Computed values

At the r²SCAN level, Zn4Ga3Al4 in Amm2 shows an energy above the hull (EAH) of 100 meV/atom, a cohesive energy of 2.52 eV per atom, an electronic density of states at the Fermi level N(E_F) of 0.32 per eV per atom, a band-structure Sommerfeld coefficient γ_band of 8.2 mJ/(mol K²) and a D_calc of 5.29 g/cm³.

According to r²SCAN, ScTi2Pt9 in P4/mmm has an energy above the hull (EAH) of 0.0 meV/atom, a cohesive energy of 6.38 eV per atom, an electronic density of states at the Fermi level N(E_F) of 0.31 per eV per atom, a band-structure Sommerfeld coefficient γ_band of 8.8 mJ/(mol K²), a D_calc of 17.17 g/cm³ and a spin-orbit-corrected formation energy per atom of -0.983 eV per atom.

According to r²SCAN, Ta6FeIn in Pm-3 has an energy above the hull (EAH) of 96 meV/atom, a cohesive energy of 6.78 eV per atom, an electronic density of states at the Fermi level N(E_F) of 0.86 per eV per atom, a band-structure Sommerfeld coefficient γ_band of 16.32 mJ/(mol K²), a D_calc of 14.84 g/cm³ and a spin-orbit-corrected formation energy per atom of 0.064 eV per atom.

According to r²SCAN, Ti4GaSn in C2/m has an energy above the hull (EAH) of 72 meV/atom, a cohesive energy of 4.50 eV per atom, an electronic density of states at the Fermi level N(E_F) of 0.57 per eV per atom, a band-structure Sommerfeld coefficient γ_band of 7.98 mJ/(mol K²), a D_calc of 6.12 g/cm³ and a spin-orbit-corrected formation energy per atom of -0.365 eV per atom.

According to r²SCAN, Pd8PtAu3 in P-1 has an energy above the hull (EAH) of 19 meV/atom, a cohesive energy of 4.11 eV per atom, an electronic density of states at the Fermi level N(E_F) of 1.14 per eV per atom, a band-structure Sommerfeld coefficient γ_band of 32.3 mJ/(mol K²), a D_calc of 14.53 g/cm³ and a spin-orbit-corrected formation energy per atom of -0.057 eV per atom.

According to r²SCAN, Mn3Rh5B2 in P4/mbm has an energy above the hull (EAH) of 0.0 meV/atom, a cohesive energy of 5.42 eV per atom, an electronic density of states at the Fermi level N(E_F) of 0.40 per eV per atom, a band-structure Sommerfeld coefficient γ_band of 9.5 mJ/(mol K²) and a D_calc of 9.21 g/cm³.

At the r²SCAN level, Zr2TiRh5 in Pbam shows an energy above the hull (EAH) of 0.0 meV/atom, a cohesive energy of 6.29 eV per atom, an electronic density of states at the Fermi level N(E_F) of 0.45 per eV per atom, a band-structure Sommerfeld coefficient γ_band of 8.40 mJ/(mol K²) and a D_calc of 9.87 g/cm³.

According to r²SCAN, LaPdAl4 in Cmcm has an energy above the hull (EAH) of 39 meV/atom, a cohesive energy of 4.37 eV per atom, an electronic density of states at the Fermi level N(E_F) of 0.33 per eV per atom, a band-structure Sommerfeld coefficient γ_band of 4.74 mJ/(mol K²) and a D_calc of 5.01 g/cm³.

According to r²SCAN, ScV6Ga6 in Immm has an energy above the hull (EAH) of 122 meV/atom, a cohesive energy of 4.06 eV per atom, an electronic density of states at the Fermi level N(E_F) of 0.56 per eV per atom, a band-structure Sommerfeld coefficient γ_band of 17.2 mJ/(mol K²) and a D_calc of 6.22 g/cm³.

At the r²SCAN level, YRh5SnP2 in P4/mmm shows an energy above the hull (EAH) of 0.0 meV/atom, a cohesive energy of 5.54 eV per atom, an electronic density of states at the Fermi level N(E_F) of 0.29 per eV per atom, a band-structure Sommerfeld coefficient γ_band of 6.12 mJ/(mol K²), a D_calc of 9.40 g/cm³ and a spin-orbit-corrected formation energy per atom of -0.937 eV per atom.

According to r²SCAN+rVV10, Ba2PdAs2 in C2/m has an energy above the hull (EAH) of 32 meV/atom, a cohesive energy of 4.14 eV per atom, an electronic density of states at the Fermi level N(E_F) of 0.47 per eV per atom, a band-structure Sommerfeld coefficient γ_band of 5.55 mJ/(mol K²) and a D_calc of 6.17 g/cm³.

According to r²SCAN, KIr2As2 in I4/mmm has an energy above the hull (EAH) of 0.0 meV/atom, a cohesive energy of 4.71 eV per atom, an electronic density of states at the Fermi level N(E_F) of 0.25 per eV per atom, a band-structure Sommerfeld coefficient γ_band of 2.95 mJ/(mol K²), a D_calc of 8.79 g/cm³ and a spin-orbit-corrected formation energy per atom of -0.514 eV per atom.

At the r²SCAN level, Ti8Bi2Te in C2/m shows an energy above the hull (EAH) of 79 meV/atom, a cohesive energy of 4.25 eV per atom, an electronic density of states at the Fermi level N(E_F) of 0.62 per eV per atom, a band-structure Sommerfeld coefficient γ_band of 16.1 mJ/(mol K²), a D_calc of 7.46 g/cm³ and a spin-orbit-corrected formation energy per atom of -0.194 eV per atom.

At the r²SCAN level, Ru2Si in C2/m shows an energy above the hull (EAH) of 61 meV/atom, a cohesive energy of 6.13 eV per atom, an electronic density of states at the Fermi level N(E_F) of 0.61 per eV per atom, a band-structure Sommerfeld coefficient γ_band of 4.35 mJ/(mol K²) and a D_calc of 9.85 g/cm³. Experiment gives Ru2Si (Pnma) a density of 9.749 g/cm³ (X-ray).

According to r²SCAN, Rb7RhO6 in Ibam has an energy above the hull (EAH) of 48 meV/atom, a cohesive energy of 3.14 eV per atom, an electronic density of states at the Fermi level N(E_F) of 0.60 per eV per atom, a band-structure Sommerfeld coefficient γ_band of 19.7 mJ/(mol K²) and a D_calc of 4.11 g/cm³.

At the r²SCAN level, TiV4Mo in P21/m shows an energy above the hull (EAH) of 14 meV/atom, a cohesive energy of 4.88 eV per atom, an electronic density of states at the Fermi level N(E_F) of 0.75 per eV per atom, a band-structure Sommerfeld coefficient γ_band of 10.62 mJ/(mol K²) and a D_calc of 6.58 g/cm³.

At the r²SCAN level, La3MgIr in P-1 shows an energy above the hull (EAH) of 55 meV/atom, a cohesive energy of 4.55 eV per atom, an electronic density of states at the Fermi level N(E_F) of 0.87 per eV per atom, a band-structure Sommerfeld coefficient γ_band of 10.30 mJ/(mol K²), a D_calc of 6.72 g/cm³ and a spin-orbit-corrected formation energy per atom of -0.416 eV per atom.

According to r²SCAN+rVV10, EuPd2Bi2 in P4/nmm has an energy above the hull (EAH) of 31 meV/atom, a cohesive energy of 3.90 eV per atom, an electronic density of states at the Fermi level N(E_F) of 0.53 per eV per atom, a band-structure Sommerfeld coefficient γ_band of 6.30 mJ/(mol K²), a D_calc of 10.55 g/cm³ and a spin-orbit-corrected formation energy per atom of -0.582 eV per atom.

According to r²SCAN, CaZn5Al2 in Immm has an energy above the hull (EAH) of 79 meV/atom, a cohesive energy of 2.24 eV per atom, an electronic density of states at the Fermi level N(E_F) of 0.25 per eV per atom, a band-structure Sommerfeld coefficient γ_band of 4.72 mJ/(mol K²) and a D_calc of 4.92 g/cm³.

According to r²SCAN, CoAl3 in C2/m has an energy above the hull (EAH) of 1 meV/atom, a cohesive energy of 4.24 eV per atom, an electronic density of states at the Fermi level N(E_F) of 0.24 per eV per atom, a band-structure Sommerfeld coefficient γ_band of 2.24 mJ/(mol K²) and a D_calc of 4.07 g/cm³.

According to r²SCAN, Sc2CuSi3 in Fmmm has an energy above the hull (EAH) of 17 meV/atom, a cohesive energy of 4.97 eV per atom, an electronic density of states at the Fermi level N(E_F) of 0.29 per eV per atom, a band-structure Sommerfeld coefficient γ_band of 4.14 mJ/(mol K²) and a D_calc of 4.00 g/cm³.

According to r²SCAN, SrAu5Sb2 in Immm has an energy above the hull (EAH) of 65 meV/atom, a cohesive energy of 3.33 eV per atom, an electronic density of states at the Fermi level N(E_F) of 0.33 per eV per atom, a band-structure Sommerfeld coefficient γ_band of 6.16 mJ/(mol K²), a D_calc of 11.83 g/cm³ and a spin-orbit-corrected formation energy per atom of -0.325 eV per atom.

At the r²SCAN level, Ba4SrMg in P4/mmm shows an energy above the hull (EAH) of 26 meV/atom, a cohesive energy of 1.96 eV per atom, an electronic density of states at the Fermi level N(E_F) of 0.97 per eV per atom, a band-structure Sommerfeld coefficient γ_band of 13.74 mJ/(mol K²) and a D_calc of 3.17 g/cm³.

At the r²SCAN level, SrIr3Si2 in P6/mmm shows an energy above the hull (EAH) of 21 meV/atom, a cohesive energy of 6.24 eV per atom, an electronic density of states at the Fermi level N(E_F) of 0.32 per eV per atom, a band-structure Sommerfeld coefficient γ_band of 4.56 mJ/(mol K²), a D_calc of 11.87 g/cm³ and a spin-orbit-corrected formation energy per atom of -0.798 eV per atom.

At the r²SCAN level, ordered Ba0.5Sr0.5In3 in P-6m2 shows an energy above the hull (EAH) of 101 meV/atom, a cohesive energy of 2.73 eV per atom, an electronic density of states at the Fermi level N(E_F) of 0.50 per eV per atom, a band-structure Sommerfeld coefficient γ_band of 4.76 mJ/(mol K²) and a D_calc of 6.17 g/cm³.

According to r²SCAN, NbCoRhPd in Pmmm has an energy above the hull (EAH) of 64 meV/atom, a cohesive energy of 5.48 eV per atom, an electronic density of states at the Fermi level N(E_F) of 0.40 per eV per atom, a band-structure Sommerfeld coefficient γ_band of 3.76 mJ/(mol K²) and a D_calc of 10.65 g/cm³.

According to r²SCAN, Li3Mn2TiSe6 in C2/m has an energy above the hull (EAH) of 13 meV/atom, a cohesive energy of 3.75 eV per atom, an electronic density of states at the Fermi level N(E_F) of 0.33 per eV per atom, a band-structure Sommerfeld coefficient γ_band of 9.4 mJ/(mol K²) and a D_calc of 4.69 g/cm³.

According to r²SCAN, ordered Hf0.5Zr0.5Ni2Al in P-6m2 has an energy above the hull (EAH) of 0.0 meV/atom, a cohesive energy of 5.38 eV per atom, an electronic density of states at the Fermi level N(E_F) of 0.67 per eV per atom, a band-structure Sommerfeld coefficient γ_band of 6.32 mJ/(mol K²), a D_calc of 8.08 g/cm³ and a spin-orbit-corrected formation energy per atom of -0.648 eV per atom.

At the r²SCAN level, ordered Ni3In0.5Al0.5 in P4/mmm shows an energy above the hull (EAH) of 41 meV/atom, a cohesive energy of 4.47 eV per atom, an electronic density of states at the Fermi level N(E_F) of 0.56 per eV per atom, a band-structure Sommerfeld coefficient γ_band of 5.28 mJ/(mol K²) and a D_calc of 8.69 g/cm³.

At the r²SCAN level, Sc2Fe2In in C2/m shows an energy above the hull (EAH) of 213 meV/atom, a cohesive energy of 4.07 eV per atom, an electronic density of states at the Fermi level N(E_F) of 0.78 per eV per atom, a band-structure Sommerfeld coefficient γ_band of 9.15 mJ/(mol K²) and a D_calc of 5.95 g/cm³.

At the r²SCAN+rVV10 level, Ag2ICl4 in C2/m shows an energy above the hull (EAH) of 58 meV/atom, a cohesive energy of 2.34 eV per atom, an electronic density of states at the Fermi level N(E_F) of 0.71 per eV per atom, a band-structure Sommerfeld coefficient γ_band of 11.69 mJ/(mol K²), a D_calc of 4.18 g/cm³ and a spin-orbit-corrected formation energy per atom of -0.481 eV per atom.

At the r²SCAN+rVV10 level, CuSnOS in P4/nmm shows an energy above the hull (EAH) of 359 meV/atom, a cohesive energy of 3.99 eV per atom, an electronic density of states at the Fermi level N(E_F) of 0.35 per eV per atom, a band-structure Sommerfeld coefficient γ_band of 3.28 mJ/(mol K²), a D_calc of 4.85 g/cm³ and a spin-orbit-corrected formation energy per atom of -0.601 eV per atom.